Calculated properties

K2F13 in P-1, no. 2
functional: r2SCAN meta-GGA
effective density of states at the valence band edge at 300 K: 1.5e+21 cm^-3
separation of the two highest valence bands in the VBM spin channel: 0.13 eV
absolute energy difference between the majority- and minority-spin VBMs: 0.00 eV

Sr2Co2O5 in Cm, no. 8
functional: r2SCAN+U
effective density of states at the valence band edge at 300 K: 1.1e+20 cm^-3
separation of the two highest valence bands in the VBM spin channel: 0.37 eV
absolute energy difference between the majority- and minority-spin VBMs: 0.16 eV